Task: estimate the DFT-r2SCAN result for Be on Ga's site next to Se on As's site in zinc-blende GaAs (space group F-43m).
Answer: relative energy of the most stable configuration found at 4.7 Å separation (q = 0, closest pair set to zero) 0.19 eV